Calculations on Zr2Nb2CN [#156] (at the lattice parameters of Ta2Nb2CN) with PBEsol yield a lowest optical phonon frequency at Γ (imaginary shown as negative) of 67.69 1/cm.
With r2SCAN, we obtain for SrBiF6 [R-3m] an avg. spin mag. moment per Bi (own + induced) of 0.30 μ_B and an avg. spin mag. moment per F (own + induced) of 0.09 μ_B.
Calculations on chalcopyrite InGaSb2(110) surface (outermost layer Sb, subsurface InGa) with r²SCAN+rVV10 yield a γ_surf of 0.61 J/m2.
With HSE06, we obtain for K7LiPb8O12 [#146] a computed band gap of 2.55 eV.
With r2SCAN, we obtain for Mg2AgGa3 [#25] a modulus of rigidity of 18.7 GPa, an E of 51.2 GPa, a Poisson's ratio σ of 0.37, a crystallographic density Dx of 5.60 g/cm^3, a bulk modulus −V(∂P/∂V) of 62.9 GPa and a universal anisotropy index (5G_V/GR + KV/KR − 6) of 0.57.
With r²SCAN shifted to the HSE06 gap, we obtain for YBiCu2O2S2 [#99] a n∞ of 2.77, a high-frequency dielectric constant of 7.68, a refractive index n (λ = 589 nm) of 3.05, a long-wavelength refractive-index anisotropy of 0.073, a double refraction for 589 nm light of 0.079 and an optical absorption edge at 1 μm⁻¹ (direct transitions only) of 1.85 eV.
Calculations on Hg2Al3 [#164] with rMS-RPBEl yield a computed band gap of 0.00 eV.
Calculations on Ba5GeSb2 [#62] with r²SCAN+rVV10 yield an average net Bader charge per Ba atom of 1.17 e, an average net Bader charge per Ge atom of -2.05 e and an average net Bader charge per Sb atom of -1.91 e.
Calculations on the junction between InGaSb (50% In) and In0.0625Al0.5Ga0.4375Sb, (001) orientation, at the in-plane lattice constant of In0.25Al0.75Sb with HSE06 + SOC yield an electron barrier from the first layer into the second layer of 0.491 eV, a hole barrier from the first layer into the second layer of 0.219 eV, a computed energy gap of the first layer of 0.271 eV and a computed energy gap of the second layer of 0.981 eV.
Calculations on KNa3RuO5 [C2/m] with r2SCAN yield a Néel temperature of 36 K, a T_MFA of 55 K, a Weiss constant θ of -61 K, a total magnon bandwidth W_mag of 16 meV, a highest magnon speed of 10 km/s and a velocity of the slowest spin waves of 2.4 km/s.
With Eliashberg theory (on r²SCAN's linear response, with PBEsol's spin-orbit correction), we obtain for Hf2ZrSi2 [#127] an electronic heat capacity coefficient calculated with r2SCAN, after any correction for spin-orbit interaction of 11.82 mJ/(mol K²), an anisotropic Eliashberg Tc with the r2SCAN functional (incl. SOC correction, if any) of 0.6 K, a λ of 0.40, a superconducting critical temperature Tc (isotropic Migdal–Eliashberg, r2SCAN, with any spin–orbit coupling correction) of 0.4 K, a clean-limit λL (r2SCAN, SOC-corrected where applicable) of 64 nm and a clean-limit coherence length (r2SCAN, with any SOC correction) of 925 nm.
With r2SCAN, we obtain for ScMg5Au6 [#71] a second-order elastic constant C11 of 158 GPa, a second-order elastic constant C12 of 78.3 GPa, a second-order elastic constant C13 of 45.7 GPa, a second-order elastic constant C22 of 119 GPa, a second-order elastic constant C23 of 83.8 GPa and a second-order elastic constant C33 of 157 GPa.
With r2SCAN, we obtain for Ca2AcRuO6 [#7] a Ru–O nearest-neighbor distance of 1.95 angstrom, a Ca–O nearest-neighbor distance of 2.24 angstrom and an Ac–O nearest-neighbor distance of 2.47 angstrom.
With HSE06, we obtain for cubic BaFeO3 (biaxially strained by +2.4% in the (111) plane, cell otherwise fixed) (remark: without LO-TO splitting) a highest Γ-point phonon frequency of 425 1/cm.
With r²SCAN+rVV10 with HSE06 band edges, we obtain for AlInAs2(001) [zincblende (100)]/InAs(100), fit 4 (remark: not checked against measurements) a hole barrier from the film into the substrate of -0.21 eV and an electron barrier from the substrate into the film of 0.90 eV.
Calculations on Mg3Ag4Ga [#139] with r2SCAN yield a reflectance at 450 nm of 75 %, a reflectance at 550 nm of 68 %, a reflectance at 633 nm of 64 % and a reflectance at 650 nm of 63 %.
With r2SCAN, we obtain for ZrCrB2 [#38] a reflectance at 450 nm of 46 %, a reflectance at 550 nm of 54 %, a reflectance at 633 nm of 56 % and a reflectance at 650 nm of 57 %.
Calculations on mobile electrons in AgBi2Se3Cl [#11] with r²SCAN + SOC (remark: The undoped crystal's own electrons and holes change the coefficient by 10 μV/K or more up to 10¹⁸ per cm³ at 600 K and up to 10¹⁹ at 900 K, and the second set's often at heavier doping and lower temperature too. Those values, of which some even have their sign reversed, hang on the gap, and on giving electrons and holes the same relaxation time. r2SCAN usually makes a gap too narrow. HSE06 gives these bands a gap of 0.81 eV) yield a peak thermoelectric power factor per relaxation time at 300 K for a thermopower magnitude of 100 μV/K or more of 7.2 ×10¹⁰ W/(m K² s).
With Boltzmann equation in PET-MAD, on a structure that the potential relaxed and DFT didn't, we obtain for ScTiSbO6 [#102] (temperature: 300, grain: 20) a mean lattice thermal conductivity κL at 300 K (BTE, machine learning potential) of 12.27 W/(m K), a MLIP-BTE lattice thermal conductivity κL in the best-conducting direction at 300 K of 12.59 W/(m K), a lattice contribution to the thermal conductivity at 300 K, minimized over direction (Boltzmann equation, ML interatomic potential) of 11.62 W/(m K), an anisotropy factor κ_lat(max)/κ_lat(min) at T = 300 K from the BTE with MLIP force constants of 1.08, an average isotopically pure lattice thermal conductivity at 300 K (BTE, machine-learning potential) of 12.32 W/(m K) and a MLIP-predicted mean relative line width of the phonon modes at 300 K from the Peierls-Boltzmann equation of 1.74 %.
With r2SCAN, we obtain for Ti2In2N [#166] a titanium phonon band centre of 247 1/cm, an indium phonon band centre of 111 1/cm and a nitrogen phonon band centre of 500 1/cm.
With SOGGA, we obtain for Nd2Co2Al [#71] (under 20 GPa pressure) a degree of spin polarisation around EF of 76.54 % and a largest local spin magnetic moment μ_spin of 2.826 μ_B.
With r²SCAN+rVV10, we obtain for Y2O2Se [P63/mmc] an enthalpy of formation of -3.47 eV atom⁻¹.
With r2SCAN, we obtain for In2(CN2)3 [#167] (absolute temperature 600 K) a CV of 2.41 MJ/(m³ K).
With PET-OMAD-S (machine-learned potential), we obtain for ScNi5 [#216] ((111) in-plane biaxial strain of -0.8%) a lowest optical phonon frequency at Γ (imaginary shown as negative) of 100.2 1/cm.